First-principles data

r2SCAN+rVV10 predicts that K5AgBi2 [R-3m] has a unit cell volume (hexagonal axes) of 915.4 Å³, a number of formula units Z of 3 and a volume per atom of 38.14 Å³. PBEsol gives C8HfZr7 [C2/m] a unit cell volume of 405.0 Å³ and a number of formula units Z of 2. r2SCAN predicts that La2NbO5 [C2/m] has a unit cell volume of 1495 Å³ and a number of atoms in the cell of 96. PBE+U predicts that Li2O7P2Pt [Imma] has a unit cell volume of 621.3 Å³ and a number of formula units Z of 4. r2SCAN predicts that C4Nb3Ti [Cmmm] has a unit cell volume of 175.8 Å³, a number of atoms in the cell of 16 and a volume per atom of 10.99 Å³. PET-OMAD-S (machine-learned potential) predicts that AgGe2P3 [Imm2] has a unit cell volume of 247.2 Å³ and a number of atoms in the cell of 12. rev-vdW-DF2 predicts that Ge5N8Sn [F-43m] has a unit cell volume of 610.2 Å³, a number of formula units Z of 4 and a volume per atom of 10.90 Å³. r2SCAN gives AlAs3Ga2 [P31m] a unit cell volume (Z = 2) of 273.6 Å³. PBEsol gives KLaO6Ti2 [P4/mmm] a unit cell volume of 118.1 Å³ and a number of atoms in the cell of 10. optB86b-vdW gives CuPt-ordered GaAlAs2 [R3m] a unit cell volume (hexagonal axes) of 277.7 Å³ and a number of formula units Z of 3. r2SCAN+rVV10 gives Cl6CsKRh [P312] a unit cell volume (9 atoms) of 308.5 Å³ and a volume per atom of 34.28 Å³. r2SCAN predicts that CrNb5Se8 [Pm] has a unit cell volume (Z = 1) of 306.7 Å³. r2SCAN gives BaLaN5OW2 [Cm] a unit cell volume (20 atoms) of 271.0 Å³. HSE12s gives V3Al [Pm-3n] (remark: doubtful) a unit cell volume of 108.8 Å³ and a number of formula units Z of 2. r2SCAN+SOC predicts that InAl2NAs2 [Cm] has a unit cell volume of 232.0 Å³ and a number of atoms in the cell of 12. rev-vdW-DF2 gives Cs2CuNbSe4 [Fddd] a unit cell volume (64 atoms) of 2110 Å³ and a volume per atom of 32.97 Å³.